Computed values

r²SCAN predicts that RbTlRhF6 (space group P312) has an electron DOS effective mass of 9.8 m_0, an effective DOS N<sub>c</sub> (T = 300 K) of 7.7e+20 cm^-3, an energy offset of the next same-spin conduction band of 2.30 eV, a hole effective mass m<sub>p</sub>* of 22 m_0, a m*<sub>DOS</sub>,h of 26 m_0 and a valence band effective density of states N<sub>v</sub> at 300 K of 3.3e+21 cm^-3.
r²SCAN gives SnCa (space group I4/mmm) a calcium 3d density of states at the Fermi energy per eV per calcium atom of 0.22, a tin 5s density of states at the Fermi energy per eV per tin atom of 0.042 and a tin 5p density of states at the Fermi energy per eV per tin atom of 0.39.